{"formula": "Ti2CN", "sg": "P4/mmm", "case": "(110) surface, ending in Ti2CN over Ti2CN", "xc": "r2SCAN", "work function [eV]": 3.47}
{"formula": "Ce3Ga4Cl", "sg": "I4/mcm", "case": "(101) surface, ending in half a plane of Cl over Ga", "xc": "r2SCAN", "work function [eV]": 3.64}